Calculated properties

formula	symmetry	system	method	result
Ti₄MoC₅	R3̄m	-	PBEsol+DMFT at 600 K with a fixed double counting, paramagnetic	computed paramagnetic-phase band gap from dynamical mean-field theory 0.0 eV; ratio of the DMFT effective mass to the band mass 1.07; γ_DMFT per f.u. 5.5 mJ/(mol K²); DMFT local moment μ_loc (instantaneous) 1.729 μB; long-time local moment from DMFT 0.07 μB
GaSbNP	P3m1	-	r²SCAN	wavenumber of the lowest-lying optical phonon at the Brillouin zone centre (negative if imaginary) 36.30 cm-1
MgCu₄	I4/m	-	r²SCAN	unscreened Drude plasma energy 8.36 eV; lowest plasmon energy 10.19 eV; plasmonic FOM (−Re ε/Im ε) at 633 nm 3.5; solar absorptance at zero transmittance 19 %; light transmittance τ_v of a 10 nm layer 50 %; spectral width of the indefinite-permittivity range 0.00 eV
BaTe3	P-421m	(110) surface, ending in half a plane of Ba over Te	r2SCAN+rVV10	mean in-plane tensile surface stress -0.1 N/m